Calculated properties

MgNi2Si2Y (space group P-3m1, trigonal) / DFT-PBEsol / ρλ figure of merit for basal-plane transport 8.863 10⁻¹⁶ Ω m² / out-of-plane (c-axis) ρλ product 16.99 10⁻¹⁶ Ω m² / Voigt-Reuss-Hill Poisson ratio ν_VRH 0.264 / longitudinal wave speed cL in a polycrystal 6.386 km/s / isotropic aggregate VS 3.614 km/s / Debye temperature from elastic constants 481.8 K